First-principles data

LuY7O12 (I212121) / r²SCAN / heat of formation -3.9 eV/atom
IrTi (Pnma) / vdW-DF-cx / heat of formation -0.8 eV/atom
La3AuSnSe7 (P63) / r²SCAN+rVV10 / heat of formation -1.6 eV/atom
Al₄Zn₄Ag₃ (P1̄) / GGA-PBEsol / heat of formation 0.0 eV/atom